[r2SCAN+rVV10] Ag2GeTe2Se in Cmc21: potential-well depth of the polar phase (upper limit) = 8.8 meV/atom, energy difference ΔE (non-polar reference minus polar structure) = 8.8 meV/atom